In5P3Sb2 (R3m)
functional: PET-OMAD-S (machine-learned potential)
lowest q = 0 optical phonon frequency ν$_{opt}$ (minus sign if imaginary): 27.90 cm-1

La-Y-In compound LaY$_2$In$_3$ (P4/mmm, No. 123)
functional: PET-OMat-S (machine-learned potential)
lowest q = 0 optical phonon frequency ν$_{opt}$ (minus sign if imaginary): 64.49 cm-1